First-principles data

When Li2Sn5 (space group P4/mbm) is calculated with r2SCAN (remark: metallic, and in good metals electrons carry most of the heat), the bulk over shear modulus is 2.79, the longitudinal sound speed is 3.38 km/s, the transverse sound speed is 1.66 km/s, the mean sound speed is 1.87 km/s, the Debye temperature is 194 K and the minimum lattice thermal conductivity is 0.45 W/(m K).

When Y8PdCu2 (space group C2/m) is calculated with r2SCAN (remark: metallic, and in good metals electrons carry most of the heat), the bulk over shear modulus is 2.78, the longitudinal sound speed is 3.80 km/s, the transverse sound speed is 1.87 km/s, the mean sound speed is 2.10 km/s, the Debye temperature is 211 K and the minimum lattice thermal conductivity is 0.47 W/(m K).

We ran r2SCAN on Sc8P3Te4S (space group R-3m) (remark: metallic, and in good metals electrons carry most of the heat) and found that its bulk over shear modulus is 1.48, its longitudinal sound speed is 5.77 km/s, its transverse sound speed is 3.44 km/s, its mean sound speed is 3.81 km/s, its Debye temperature is 406 K and its minimum lattice thermal conductivity is 0.90 W/(m K).

We ran r2SCAN on SrY2F8 (space group P4/mmm) and found that its bulk over shear modulus is 1.80, its longitudinal sound speed is 5.55 km/s, its transverse sound speed is 3.14 km/s, its mean sound speed is 3.49 km/s, its Debye temperature is 417 K and its minimum lattice thermal conductivity is 1.1 W/(m K).

When LaRh6Ge3As (space group P-6m2) is calculated with r2SCAN (remark: metallic, and in good metals electrons carry most of the heat), the bulk over shear modulus is 2.29, the longitudinal sound speed is 5.46 km/s, the transverse sound speed is 2.87 km/s, the mean sound speed is 3.21 km/s, the Debye temperature is 381 K and the minimum lattice thermal conductivity is 0.99 W/(m K).

When InF4 (space group C2/m) is calculated with r2SCAN+rVV10, the bulk over shear modulus is 2.81, the longitudinal sound speed is 2.79 km/s, the transverse sound speed is 1.37 km/s, the mean sound speed is 1.54 km/s, the Debye temperature is 183 K and the minimum lattice thermal conductivity is 0.49 W/(m K).

We ran r2SCAN on BaMg7Al5 (space group Imm2) (remark: metallic, and in good metals electrons carry most of the heat) and found that its bulk over shear modulus is 1.48, its longitudinal sound speed is 5.97 km/s, its transverse sound speed is 3.56 km/s, its mean sound speed is 3.94 km/s, its Debye temperature is 419 K and its minimum lattice thermal conductivity is 0.93 W/(m K).

We ran r2SCAN+rVV10 on SrMg2As2 (space group P-3m1) and found that its bulk over shear modulus is 1.32, its longitudinal sound speed is 5.30 km/s, its transverse sound speed is 3.26 km/s, its mean sound speed is 3.59 km/s, its Debye temperature is 367 K and its minimum lattice thermal conductivity is 0.77 W/(m K).